DFT results

Formula; Space group; Method; Remark; Result
Sn3Si; I-42d; PET-OMAD-S (machine-learned potential); -; "conventional cell volume 384.1 Å³; number of formula units Z 4; volume per atom 24.00 Å³"
WSiC2; R3m; PET-OMAD-S (machine-learned potential); -; "conventional cell volume (hexagonal axes) 138.0 Å³; number of atoms in the cell 12"
MgNb intermetallic; P4/nmm; DFT (r2SCAN); -; "conventional cell volume 241.3 Å³; number of formula units Z 6"
LiN3 (lithium nitride); C2/m; r²SCAN0; -; conventional cell volume (Z = 2) 84.32 Å³
PbFCl-type EuOCl; P4/nmm; DFT (r2SCAN); -; "unit cell volume 106.9 Å³; number of formula units Z 2"
KAg5Te3 (potassium silver telluride); P42/mnm; r²SCAN+rVV10; -; "unit-cell volume 918.7 Å³; number of formula units Z 4"
Y2O; P-3m1; SevenNet-l3i5 (machine-learned potential); -; "volume of the unit cell 61.35 Å³; number of formula units Z 1"
Zn2Sn2BiAsSb2; P1; PET-OMAD-S (machine-learned potential); -; "cell volume (Z = 1) 239.8 Å³; volume per atom 29.98 Å³"
YAH (YAlO3); -; SCAN; -; "conventional cell volume (10 atoms) 116.9 Å³; volume per atom 11.69 Å³"
TaNb3N4; Pmm2; LAK; -; "cell volume (8 atoms) 89.17 Å³; volume per atom 11.15 Å³"
Sr3O2Se; P-3m1; DFT (r2SCAN); -; "unit cell volume 127.1 Å³; number of formula units Z 1; volume per atom 21.19 Å³"
GeMoO5; P2/c; r²SCAN+U+rVV10; -; "cell volume 339.4 Å³; number of atoms in the cell 28; volume per atom 12.12 Å³"
CaCoRh4P2 (calcium cobalt rhodium phosphide); Immm; PET-OMat-S (machine-learned potential); -; "cell volume V 238.5 Å³; number of formula units Z 2; volume per atom 14.91 Å³"
Ba2SrGa3 intermetallic; P-1; r²SCAN+SOC; -; "volume of the unit cell (Z = 2) 452.2 Å³; volume per atom 37.69 Å³"
Ru; -; rMS-RPBEl; -; "unit cell volume 26.93 Å³; number of atoms in the cell 2; volume per atom 13.47 Å³"
Chevrel-phase SmMo6Se8; -; DFT (r2SCAN); -; "unit cell volume (hexagonal axes, 45 atoms) 936.4 Å³; volume per atom 20.81 Å³"
MoOsB2C; P63mc; DFT (PBE); -; conventional cell volume (Z = 2) 96.30 Å³
Ba5Ca3Nb9O27 (barium calcium niobium oxide); R3; DFT (r2SCAN); -; "unit cell volume (hexagonal axes) 1794 Å³; number of formula units Z 3"
Ba3Si2Ge2; Immm; DFT (r2SCAN); -; "volume of the unit cell 411.6 Å³; number of atoms in the cell 14"
Zr2O3 (zirconium oxide); P-3m1; DFT (r2SCAN); -; "conventional cell volume 56.30 Å³; number of formula units Z 1; volume per atom 11.26 Å³"
TiNbTe4; P2/m; r²SCAN+rVV10; -; "unit cell volume 163.4 Å³; number of formula units Z 1; volume per atom 27.23 Å³"
SrO2 (strontium oxide); C2/c; hybrid DFT (HSE06); -; volume of the unit cell (Z = 4) 182.9 Å³
15R-ZnS; R3m; PBE+D4; -; "volume of the conventional unit cell (hexagonal axes) 586.6 Å³; number of formula units Z 15"
MgSm2Y; P4mm; SevenNet-l3i5 (machine-learned potential); -; volume of the unit cell (Z = 1) 123.4 Å³
In3Ga2Al3P8 (indium gallium aluminum phosphide); Cm; vdW-DF; -; "unit cell volume 765.3 Å³; number of atoms in the cell 32"
TlOCl; P4/nmm; DFT (r2SCAN); -; "cell volume 103.4 Å³; number of atoms in the cell 6"
AlTi4N3 MAX phase; -; DFT (r2SCAN); -; cell volume V (16 atoms) 180.0 Å³
MnO (manganese oxide); P42/mmc; RPBE+U; "not the ground state; doubtful"; "unit-cell volume 58.21 Å³; number of formula units Z 2; volume per atom 14.55 Å³"
NdRhSi (neodymium rhodium silicide); I41md; DFT (r2SCAN); -; "volume of the unit cell 250.9 Å³; number of formula units Z 4"
SnWO5; Pmc21; DFT (PBE); -; unit-cell volume (Z = 2) 232.4 Å³
D023 ZrAl3; -; MACE-MPA-0 (machine-learned potential); -; volume of the unit cell (16 atoms) 275.0 Å³
MgCuF4; P21/c; DFT (PBEsol); -; "unit cell volume 134.2 Å³; number of formula units Z 2"